r²SCAN0 gives MnBi2S4 (R-3m, #166) (remark: another spin order may be lower) a net moment per formula unit of 5.00 μB.
hybrid DFT (HSE06) predicts that NiGe2F6 (C2/m, #12) (remark: another spin order may be lower) has a net moment per formula unit of 2.00 μB.
DFT (r2SCAN) predicts that Mg3GeO5 (Cmcm, #63) has a net moment per formula unit of 0.00 μB.
HSE06+D3 predicts that Bi2S3 (Pnma) has a net moment per formula unit of 0.00 μB.
DFT (r2SCAN) predicts that silicon carbide (P4_2/mnm, #136) has a net moment per formula unit of 0.00 μB.
DFT (r2SCAN) gives Lu2HgO4 (Fd-3m, #227) a net moment per formula unit of 0.00 μB.
DFT (r2SCAN) predicts that EuRu4P12 (Im-3) has a net moment per formula unit of 6.77 μB.
DFT (r2SCAN) predicts that FeCu7 (I4/mmm, #139) (remark: another spin order may be lower) has a net moment per formula unit of 3.32 μB.
r²SCAN+rVV10 gives CuReCl4 (P6_3mc, #186) a net moment per formula unit of 0.00 μB.
r²SCAN+U gives ZnFeF4 (Cmmm, #65) a net moment per formula unit of 0.00 μB.
DFT (r2SCAN) predicts that HfCoB4 (Cmmm) has a net moment per formula unit of 0.00 μB.
LAK predicts that titanium phosphide (P-6m2, #187) has a net moment per formula unit of 0.89 μB.
DFT (PBEsol) gives Ti2CuSb3 (P-4m2, #115) a net moment per formula unit of 0.00 μB.
r²SCAN+U gives Mg3NiO4 (Pm-3m, #221) a net moment per formula unit of 0.00 μB.
PBE+U predicts that NaNiSi3O8 (P-1, #2) has a net moment per formula unit of 0.00 μB.
MS2 gives Fe3Co2Ni7 (Pmm2, #25) (remark: another spin order may be lower) a net moment per formula unit of 16.95 μB.
DFT (LDA) predicts that MnCo3Pd (Imm2) (remark: doubtful; another spin order may be lower) has a net moment per formula unit of 2.44 μB.
DFT (LDA) predicts that HfVSe4 (P2/m) has a net moment per formula unit of 0.93 μB.
optB88-vdW gives Y2Mn2CoNiGe4 (C222) (remark: another spin order may be lower) a net moment per formula unit of 6.05 μB.
HSE06+D3 predicts that Y2CI2 (R-3m, #166) has a net moment per formula unit of 0.00 μB.
DFT (r2SCAN) gives CoCu3Al6 (P-3m1, #164) a net moment per formula unit of 0.00 μB.
DFT (r2SCAN) gives Ti2Au (I4/mmm, #139) a net moment per formula unit of 0.00 μB.
r²SCAN+U gives AcFeO2 (R-3m, #166) a net moment per formula unit of 0.00 μB.
r²SCAN+U predicts that Ba2NiTeO6 (P-3m1, #164) has a net moment per formula unit of 0.00 μB.
r²SCAN+U gives Ba4Fe3TiO12 (Im-3, #204) a net moment per formula unit of 12.0 μB.
DFT (r2SCAN) predicts that potassium lutetium tetrafluoride (Pmn2_1, #31) has a net moment per formula unit of 0.00 μB.
DFT (r2SCAN) predicts that FeHf2N4 (Cmcm) has a net moment per formula unit of 0.00 μB.
r²SCANh gives FePtO2 (R-3m) (remark: the magnetic order is undecided) a net moment per formula unit of 0.00 μB.
r²SCAN+U predicts that K4MnF6 (R-3c, #167) (remark: the magnetic order is undecided) has a net moment per formula unit of 5.00 μB.
DFT (r2SCAN) predicts that CaTc2Ge2 (Imma, #74) has a net moment per formula unit of 0.00 μB.
DFT (PBE) predicts that VTaO4 (I-4m2, #119) (remark: other calculations of this phase find no net moment) has a net moment per formula unit of 1.93 μB.
rVV10 gives lawrencite (FeCl2) (R-3m) (remark: in its own antiferromagnetic order) a net moment per formula unit of 0.00 μB.